Computed values

When the niobium molybdenum platinum silicide NbMo2Pt2Si6 (space group Cm) is calculated with DFT (PBEsol), the unit cell volume (22 atoms) is 313.8 Å³ and the volume per atom is 14.26 Å³.

When the zinc indium nitride Zn3InN3 (space group I4/mmm) is calculated with DFT (r2SCAN), the cell volume (28 atoms) is 344.1 Å³.

We ran DFT (r2SCAN) on Ag3Cu3Sn2 intermetallic (space group P-6m2) and found that its conventional cell volume is 132.5 Å³ and its number of atoms in the cell is 8.

We ran r2SCAN+rVV10 on Cs2Cu2TiGeO6 (space group P2/c) and found that its unit-cell volume (Z = 2) is 430.8 Å³ and its volume per atom is 17.95 Å³.